* LaOBiS2 (P4/nmm): PET-OMat-S+D3(BJ) (machine-learned potential) conventional cell volume 224.1 Å³, number of formula units Z 2
* MoPdSe4 (P21/c): r²SCAN conventional cell volume 235.7 Å³, number of atoms in the cell 12
* tetragonal Mo$_3$Mn$_2$ (#123): r²SCAN (remark: doubtful) conventional cell volume 146.2 Å³, number of formula units Z 2
* tetragonal Sc$_2$HfAlN (#123): MS2 conventional cell volume (5 atoms) 84.45 Å³
* orthorhombic HfCo$_6$Ga$_5$ (#65): r²SCAN conventional cell volume 294.6 Å³, number of formula units Z 2
* tetragonal Cu$_2$As$_2$O$_2$SSe (#99): rev-vdW-DF2 conventional cell volume 114.5 Å³, number of atoms in the cell 8
* monoclinic Cs$_2$CoO$_3$ (#12): r²SCAN+U conventional cell volume 532.1 Å³, number of atoms in the cell 24
* hexagonal TiWN$_2$ (#187): r²SCAN+SOC conventional cell volume 45.42 Å³, number of atoms in the cell 4
* orthorhombic Y$_3$Hf (#44): GGA-PBEsol conventional cell volume (8 atoms) 224.0 Å³
* cubic CaPb$_2$TeO$_6$ (#225): GGA-PBEsol conventional cell volume (Z = 4) 559.7 Å³
* monoclinic HfZrTi$_4$N$_6$ (#5): GGA-PBEsol conventional cell volume (24 atoms) 243.3 Å³
* Ge4TeSe3 (R3m): r²SCAN+rVV10 conventional cell volume (hexagonal axes) 586.6 Å³, number of formula units Z 3